When trigonal GeSSe (P3m1) is calculated with PET-MAD-S 1.6+D3(BJ) (machine-learned potential), the cell volume (Z = 1) is 63.40 Å³ and the volume per atom is 21.13 Å³.

When Zr3CrO (Cmcm) is calculated with r²SCAN, the cell volume (Z = 4) is 328.2 Å³.

We ran r2SCAN+rVV10 on cubic NiRu3Ga4 (Im-3m) and found that its cell volume is 208.3 Å³ and its number of formula units Z is 2.

When layered lithium chromite is calculated with HSE, the cell volume (hexagonal axes, Z = 3) is 105.0 Å³.

When tetragonal Fe3Te (P4/nmm) is calculated with r²SCAN, the cell volume (24 atoms) is 463.7 Å³ and the volume per atom is 19.32 Å³.

When monoclinic La3Pd4Si2 (C2/m) is calculated with r²SCAN, the cell volume (18 atoms) is 405.5 Å³.

We ran MEAM (force field) on orthorhombic zirconium (Zr) (Ibam) and found that its cell volume is 279.1 Å³, its number of atoms in the cell is 12 and its volume per atom is 23.26 Å³.

We ran r²SCAN on CoB2 (Pmmn) and found that its cell volume is 46.19 Å³, its number of formula units Z is 2 and its volume per atom is 7.699 Å³.

We ran SevenNet-0 (machine-learned potential) on Ca3Sr (Pm-3m) and found that its cell volume is 180.7 Å³, its number of formula units Z is 1 and its volume per atom is 45.17 Å³.

We ran SevenNet-0 (machine-learned potential) on tetragonal Ba2RuCdN (P4/mmm) and found that its cell volume is 142.9 Å³ and its number of atoms in the cell is 5.

When tetragonal LaNi2Si2 (I4/mmm) is calculated with HSE12s, the cell volume (Z = 2) is 161.1 Å³ and the volume per atom is 16.11 Å³.

When tetragonal NiIr4 (I4/m) is calculated with r²SCAN, the cell volume (10 atoms) is 135.8 Å³.

We ran GFN1-xTB (tight binding) on rhombohedral Cu6Ge (R-3m) and found that its cell volume (hexagonal axes, 21 atoms) is 305.4 Å³ and its volume per atom is 14.54 Å³.

When BaBe4O5 (C2) is calculated with r²SCAN, the cell volume is 604.2 Å³, the number of formula units Z is 6 and the volume per atom is 10.07 Å³.

When half-Heusler NbIrGe is calculated with r²SCAN, the cell volume (12 atoms) is 214.6 Å³.

When VGe2 (P6222) is calculated with r²SCAN, the cell volume (Z = 3) is 130.0 Å³.